## orthorhombic In2CuS4 (#74)
DFT (r2SCAN) results
net magnetic moment: 0.00 μB per formula unit

## TiFe2Al (P4/mmm)
PBEsol+SOC results
remark: other calculations of this phase find no net moment
total spin moment: 0.70 μB per formula unit